Q: What does PW91 give for Mn6 Sn6 Y1 (space group P6/mmm, No. 191)?
A: The total magnetic moment per formula unit is 13.05 μB.